Calculated properties

With r²SCAN, we obtain for LiRhH3 in Pm-3m, no. 221 a volume of 7.8 Å³/atom.
Calculations on Ba2PtCu in R3m, no. 160 with GGA-PBEsol yield a formation energy of -0.42 eV/atom.
Calculations on Cs2PbI4 in C2/m, no. 12 with r2SCAN+rVV10 yield an electron density of states mass of 1.5 m_e, an effective density of conduction states at 300 K of 4.6e+19 per cm³, a distance to the next conduction band of 0.85 eV, a hole mass of 1.4 m_e, a hole density of states mass of 4.3 m_e and an effective density of valence states at 300 K of 2.3e+20 per cm³.
Calculations on NbMoCo3Al3 in Pmm2, no. 25 with SevenNet-0 (machine-learned potential) yield a volume of 13.8 Å³/atom.